Calculated properties

formula; symmetry; system; method; E_vac − E_VBM [eV]
Sr₆Si₂O(0 0 1); P2₁/c; terminated by a half layer of O over 2 Sr, from the bulk band edges; r2SCAN meta-GGA; 2.63
ZnSrBaAs₂(1 0 0); Cmc2₁; terminated by ZnSrBaAs2 over ZnSrBaAs2, from the bulk band edges; HSE06 hybrid DFT; 3.70